First-principles data

Crystal  Symmetry  Theory  Energy of formation [eV per atom]
Ca4Pd3PtIn2  P1  PBEsol  -0.75